PBEsol run on Cu2PtRh (space group P4mm) finished: resistivity ρ at 300 K = 14 μΩ-cm
PBEsol run on tetragonal yttrium dicarbide (space group I4/mmm), [001] axis strained uniaxially by -1% finished: resistivity ρ at 300 K = 13 μΩ-cm; vs measured: unstrained YC2 (I4/mmm): resistivity 30 μΩ cm
PBEsol run on inverse perovskite InNSc3 finished: resistivity ρ at 300 K = 19 μΩ-cm
r2SCAN run on Ir3Pt (space group P-6m2) finished: resistivity ρ at 300 K = 18 μΩ-cm
PBEsol run on CsCl-type YZn finished: resistivity ρ at 300 K = 60 μΩ-cm; vs measured: resistivity 30 μΩ cm (β' (ordered beta-brass type), single crystal, 298 K, approximate value)
PBEsol run on Mo3Ta (space group Cmmm) finished: resistivity ρ at 300 K = 5 μΩ-cm
r2SCAN run on fcc aluminium, +1.5% biaxial strain in (001), no Poisson relaxation finished: resistivity ρ at 300 K = 2 μΩ-cm; vs measured: unstrained Al (Fm-3m): resistivity 2.82 μΩ cm (300 K)
PBEsol run on CuRu3 (space group P-6m2) finished: resistivity ρ at 300 K = 10 μΩ-cm
PBEsol run on Al2CNNb4 (space group P-3m1) (remark: doubtful) finished: resistivity ρ at 300 K = 30 μΩ-cm
r2SCAN run on Li3MgPb4 (space group Im-3m) finished: resistivity ρ at 300 K = 17 μΩ-cm
PBEsol run on C3Rb (space group P-3m1) finished: resistivity ρ at 300 K = 13 μΩ-cm
PBEsol run on TiTaB2 (space group P4/mmm) finished: resistivity ρ at 300 K = 6 μΩ-cm
r2SCAN run on Ca2Pd2Cd (space group Immm) finished: resistivity ρ at 300 K = 8 μΩ-cm
r2SCAN run on half-Heusler CdCuSb finished: resistivity ρ at 300 K = 15 μΩ-cm
r2SCAN run on hcp yttrium, under biaxial strain of +1.5% in the (11-20) plane finished: resistivity ρ at 300 K = 66 μΩ-cm; vs measured: unstrained Y (P63/mmc): resistivity 55 μΩ cm
PBEsol run on Ni2AlSi3 (space group P-4m2) finished: resistivity ρ at 300 K = 6 μΩ-cm